Computed values

crystal & symmetry & method & mean Sr Bader volume [Å^3] & mean Y Bader volume [Å^3] & mean In Bader volume [Å^3] \\
\hline
SrY$_2$In$_2$ & P4/mbm & DFT-r2SCAN & 23.4 & 20.3 & 43.4 \\